Computed values

LaCuRe2O6 in R32, #155 (transition: Néel) was studied in HSE06 fit to orders, where its mean-field Néel temperature by the fit to orders in HSE06 equals 1410 K, its Curie-Weiss temperature by the fit to orders in HSE06 equals -1686 K, its magnon bandwidth by the fit to orders in HSE06 equals 245 meV and its magnon speed by the fit to orders in HSE06 equals 80.5 km/s.